Computed values

* Sr2AuSb in Fm-3m, no. 225, n-type carriers: r2SCAN + SOC (remark: The undoped crystal's own electrons and holes change the coefficient by 10 μV/K or more up to 10¹⁸ per cm³ at 600 K and up to 10¹⁹ at 900 K, and the second set's often at heavier doping and lower temperature too. Those values hang on the gap, and on giving electrons and holes the same relaxation time. r2SCAN usually makes a gap too narrow. HSE06 gives these bands a gap of 0.70 eV) highest power factor over relaxation time (300 K) 54 ×10¹⁰ W/(m K² s), highest power factor over relaxation time (600 K) 130 ×10¹⁰ W/(m K² s), highest power factor over relaxation time (900 K) 180 ×10¹⁰ W/(m K² s)
* Y4O4S3 in Amm2, holes: r2SCAN + SOC highest power factor over relaxation time (300 K) 6.8 ×10¹⁰ W/(m K² s), highest power factor over relaxation time (600 K) 17 ×10¹⁰ W/(m K² s), highest power factor over relaxation time (900 K) 26 ×10¹⁰ W/(m K² s)
* Ca2ZrSi4O12 in P2_1/m, no. 11, n-type carriers: HSE06 + SOC highest power factor over relaxation time (300 K) 2.5 ×10¹⁰ W/(m K² s), highest power factor over relaxation time (600 K) 4.6 ×10¹⁰ W/(m K² s), highest power factor over relaxation time (900 K) 5.5 ×10¹⁰ W/(m K² s)
* hexagonal GST in P-3m1, no. 164, hole transport: r2SCAN + SOC (remark: The undoped crystal's own electrons and holes change the coefficient by 10 μV/K or more up to 10¹⁹ per cm³ at 300 K, up to 10²⁰ at 600 K and up to 10²⁰ at 900 K, and the second set's often at heavier doping and lower temperature too. Those values, of which some even have their sign reversed, hang on the gap, and on giving electrons and holes the same relaxation time. r2SCAN usually makes a gap too narrow. HSE06 gives these bands a gap of 0.09 eV) highest power factor over relaxation time (300 K) 12 ×10¹⁰ W/(m K² s), highest power factor over relaxation time (600 K) 12 ×10¹⁰ W/(m K² s), highest power factor over relaxation time (900 K) 7.4 ×10¹⁰ W/(m K² s)